orthorhombic Ba₂OI₂ (Ibam) / r2SCAN+rVV10 / rms displacement along one axis at 298 K (Ba): 0.132 Å / rms displacement along one axis at 298 K (O): 0.127 Å / rms displacement along one axis at 298 K (I): 0.148 Å
monoclinic niobium diantimonide (NbSb₂) (C2/m) / DFT (r2SCAN) / rms displacement along one axis at 298 K (Nb): 0.060 Å / rms displacement along one axis at 298 K (Sb): 0.069 Å
monoclinic SrLaMgTaO₆ (Pc) / DFT (r2SCAN) / rms displacement along one axis at 298 K (Sr): 0.081 Å / rms displacement along one axis at 298 K (La): 0.077 Å / rms displacement along one axis at 298 K (Mg): 0.069 Å / rms displacement along one axis at 298 K (Ta): 0.057 Å / rms displacement along one axis at 298 K (O): 0.085 Å
R-manganese dioxide / r2SCAN+U / rms displacement along one axis at 298 K (Mn): 0.053 Å / rms displacement along one axis at 298 K (O): 0.067 Å
murdochite-type Ni6MnO8 (Fm-3m) / r2SCAN+U / rms displacement along one axis at 298 K (Ni): 0.062 Å / rms displacement along one axis at 298 K (Mn): 0.053 Å / rms displacement along one axis at 298 K (O): 0.067 Å